| Crystal | Space group | Theory | Result |
|---|---|---|---|
| RuFeCoGa | P4/nmm | r2SCAN meta-GGA | unit cell volume 98.97 Å³; number of atoms in the cell 8 |
| Zn2CdMg4STe6 | Cm, no. 8 | r2SCAN meta-GGA | unit cell volume (Z = 2) 858.3 Å³ |
| BaPtRuGe2 | I-4m2 | r2SCAN meta-GGA | unit cell volume 216.3 Å³; number of formula units Z 2; volume per atom 21.63 Å³ |
| WMoSn | I4/mmm | r2SCAN+rVV10 | cell volume V (Z = 4) 222.1 Å³ |
| intermetallic CaPtAl | Pbcm, no. 57 | r2SCAN meta-GGA | unit cell volume 249.5 Å³; number of atoms in the cell 12; volume per atom 20.79 Å³ |
| Sc2GeO5 | C2/c | r2SCAN+rVV10 | conventional cell volume 789.8 Å³; number of formula units Z 8; volume per atom 12.34 Å³ |
| intermetallic Hf3TaTi6Ir2 | R3m, no. 160 | vdW-DF3-opt2 | cell volume (hexagonal axes) 623.6 Å³; number of atoms in the cell 36; volume per atom 17.32 Å³ |
| Pd4Ag5Sn3 | P3m1 | MACE-MPA-0 (machine-learned potential) | unit cell volume (12 atoms) 216.1 Å³ |